{"formula": "Cr2Ru3Rh3Cd4 intermetallic", "sg": "Pmmm", "xc": "PBEsol", "DOS spin polarization near E_F [%]": -3.40, "maximum atom-resolved spin moment [μ_B]": 0.740}
{"formula": "Ti2CuPd5", "sg": "I4/mmm", "case": "-1.2% biaxial strain in the (001) plane", "xc": "r²SCAN", "DOS spin polarization near E_F [%]": 83.01, "maximum atom-resolved spin moment [μ_B]": 0.546, "strain energy [meV per atom]": 3.224, "average of the two in-plane principal stresses (tension taken as positive) [GPa]": -3.066}
{"formula": "LuCo4Au", "sg": "F-43m", "xc": "vdW-DF", "DOS spin polarization near E_F [%]": -82.63, "maximum atom-resolved spin moment [μ_B]": 1.454}
{"formula": "NiCu3 intermetallic", "sg": "P4/mmm", "case": "(1 1 0)-oriented surface, 3.5 Å film", "xc": "HSE06", "DOS spin polarization near E_F [%]": -12.00, "maximum atom-resolved spin moment [μ_B]": 0.882}
{"formula": "MnNi2Zn intermetallic", "sg": "Fm-3m", "case": "(1 1 0)-oriented surface, 4.0 Å film", "xc": "HISS", "remark": "doubtful", "DOS spin polarization near E_F [%]": 4.38}
{"formula": "Ni8Ge (nickel germanide)", "sg": "I4/mmm", "case": "neutral H interstitial defect, 27-atom cell", "xc": "BEEF-vdW", "remark": "doubtful: the average over energy may be far from the value at the Fermi level itself, and can even change the other way", "DOS spin polarization near E_F [%]": -34.28}
{"formula": "Cu2Ti3CrS8", "sg": "R-3m", "xc": "PBEsol", "remark": "not the ground state; doubtful", "DOS spin polarization near E_F [%]": -6.64}